Calculated properties

Calculations on ScSbN (C2/m, #12) (no spin) with r2SCAN+rVV10 yield a formation energy from the elements of -1.3 eV atom⁻¹.
Calculations on BaNi8P4 (I4/m) with r2SCAN yield a CIE 1976 lightness of 76, a CIELAB a* of 2, a CIELAB b* of 2 and a C* (CIELAB color) of 3.
With vdW-DF3-opt1, we obtain for Sb₃Ga₄P₆As (R3m, #160) (remark: doubtful: it includes the strain energy of another functional's geometry) a formation energy from the elements of 0.0 eV atom⁻¹.
Calculations on BaCaAg₂Bi₂ (P-3m1, #164) with r2SCAN+rVV10 yield a computed band gap of 0.0 eV.